{"compound": "In1 N1 Zr2", "space_group": "P6_3/mmc, No. 194", "system": "+1% uniaxial strain along [0001], other dimensions held", "method": "HISS", "computed energy gap [eV]": 0.00}
{"compound": "KLuFeO3", "space_group": "Cmcm", "method": "r²SCAN+U", "Fe–O nearest-neighbor distance [Å]": 1.89, "Lu–O nearest-neighbor distance [Å]": 2.22, "K–O nearest-neighbor distance [Å]": 2.76}
{"compound": "MgNiO3", "space_group": "R-3", "method": "DFT (r2SCAN)", "net spin moment [μ_B/atom]": 0.00}
{"compound": "SrAu2(SO4)4", "space_group": "C2/c", "method": "r²SCAN shifted to the HSE06 gap", "refractive index in the long-wavelength limit": 1.77, "optical permittivity ε_opt": 3.12, "589 nm refractive index": 1.83, "static electronic birefringence": 0.256, "birefringence value (Δn) at λ = 589 nm": 0.319, "V_d": 15}
{"compound": "monolayer SnSe2 on As(01-12)", "method": "r²SCAN+rVV10 with HSE06 band edges", "remark": "this method failed a lab check: a barrier's change between two contacts, against spectra", "electron Schottky barrier [eV]": 0.150, "hole Schottky barrier [eV]": 1.29}
{"compound": "As1 Na1 O5 Ti1", "space_group": "P2_1/c, No. 14", "method": "DFT (r2SCAN)", "mean Bader basin volume V_Bader of Na [Å3]": 8.4, "mean Bader basin volume V_Bader of Ti [Å3]": 6.9, "mean Bader basin volume V_Bader of As [Å3]": 7.5, "mean Bader basin volume V_Bader of O [Å3]": 14.7}
{"compound": "Ni8 Sb1 Si2", "space_group": "C2/m, No. 12", "method": "DFT (r2SCAN)", "average Bader charge of Ni [e]": -0.17, "average Bader charge of Si [e]": 0.53, "average Bader charge of Sb [e]": 0.31}
{"compound": "ThOs2B2", "space_group": "Fddd", "method": "DFT (r2SCAN)", "bare intraband plasma frequency ħω_p [eV]": 3.35, "minimum unscreened plasma energy over polarizations [eV]": 2.85, "lowest plasmon frequency [eV]": 17.62, "solar energy absorption of an opaque layer [%]": 50, "fraction of daylight transmitted by a 10-nm-thick film [%]": 24, "width of the photon-energy range with hyperbolic dispersion [eV]": 0.00}
{"compound": "Ag7 Sb1", "space_group": "Fm-3m, No. 225", "method": "DFT (r2SCAN)", "V/N [Å3/atom]": 18.3}
{"compound": "Ho1 Se2 Tl1", "space_group": "R-3m, No. 166", "system": "n-type carriers", "method": "r²SCAN + SOC", "thermoelectric power at 300 K and a carrier density of 1e+18 cm⁻³ [μV K⁻¹]": -629, "thermoelectric power at 300 K and a carrier density of 1e+19 cm⁻³ [μV K⁻¹]": -431, "thermoelectric power at 300 K and a carrier density of 1e+20 cm⁻³ [μV K⁻¹]": -238, "thermoelectric power at 300 K and a carrier density of 1e+21 cm⁻³ [μV K⁻¹]": -90}
{"compound": "Ir3 Sn1 Sr2", "space_group": "R-3m, No. 166", "method": "DFT (r2SCAN)", "remark": "metallic, and in good metals electrons carry most of the heat", "ratio of bulk to shear moduli (K/G)": 2.56, "longitudinal wave speed c_L [km/s]": 4.05, "transverse sound velocity [km/s]": 2.05, "mean sound velocity v_m [km/s]": 2.30, "Debye temperature T_D [K]": 250, "lower limit of lattice thermal conductivity [W m⁻¹ K⁻¹]": 0.61}
{"compound": "Au4 Ga1 Sr1", "space_group": "Cmcm, No. 63", "method": "DFT (r2SCAN)", "average Bader charge of Sr [e]": 1.45, "average Bader charge of Au [e]": -0.51, "average Bader charge of Ga [e]": 0.60}